Computed values

Calculations on ScSr2O3I in #129 with r2SCAN+rVV10 yield a layer electron affinity of 2.43 eV, a layer thickness between outermost nuclei of 13.05 Å, a layer strain when freed of 0.0 %, a layer spacing in the crystal of 16.13 Å and a shortest contact between layers of 4.25 Å.